First-principles data

| formula | space group | case | theory | peak power factor with electrons at 600 K for 10 fs [μW/(cm K²)] | peak power factor with holes at 600 K for 10 fs [μW/(cm K²)] |
|---|---|---|---|---|---|
| dipotassium diselenide | P63/mmc | temperature: 600, doping: 21 | a relaxation time of 10 fs in r2SCAN with spin-orbit coupling | 8.2 | 12.6 |